DFT results

Task: estimate the HSE06 result for Ge vacancy in CaMgGe2O6 [C2/c] (remark: further charges may be stable).
Answer: charge-state transition level (-1/-2) referenced to the VBM 3.39 eV, charge-state transition level (-1/-2) under the CBM 1.78 eV, charge-state transition level (-2/-4) referenced to the VBM 3.60 eV and charge-state transition level (-2/-4) under the CBM 1.57 eV

Q: What does PBEsol give for the hafnium palladium nickel silicide Hf2PdNiSi4 [Pm, monoclinic]?
A: The density of states within about 0.2 eV of the Fermi energy is 0.514 states/eV per atom.

Task: estimate the r2SCAN result for CoIrSb2O8 [P-1, triclinic].
Answer: calculated bandgap 0.00 eV

Task: estimate the r²SCAN + SOC result for the copper manganese selenide Cu2MnSe4 [Imma, orthorhombic].
Answer: spin part of the magnetisation 0.23 T

Task: estimate the r2SCAN result for the yttrium iron germanide YFe4Ge2 [P42/mnm, tetragonal].
Answer: formation enthalpy -0.27 eV atom⁻¹

Task: estimate the r2SCAN result for the vanadium tungsten germanide V6WGe [Pm-3, cubic].
Answer: formation enthalpy -0.18 eV atom⁻¹

Q: What does r2SCAN give for the lanthanum copper silicide LaCu4Si3 [P4/mmm, tetragonal]?
A: The elastic shear modulus is 59.2 GPa, the modulus of elasticity is 152 GPa, the Poisson's ratio is 0.28, the calculated density is 6.28 g cm⁻³, the incompressibility K is 117 GPa and the AU is 0.10.

Q: What does r2SCAN give for monoclinic LiYO2?
A: The electron mass 8° off the [10−1] direction is 0.41 mₑ, the electron mass parallel to the b-axis is 0.56 mₑ and the electron mass 9° off the [101] direction is 0.58 mₑ.